Calculated properties

[r2SCAN+rVV10] indium telluride In2Te (P-3m1, trigonal): conventional cell volume = 90.42 Å³, number of atoms in the cell = 3
[r2SCAN+rVV10] scandium rhenium carbide Sc3ReC4 (Immm, orthorhombic): conventional cell volume (Z = 2) = 184.8 Å³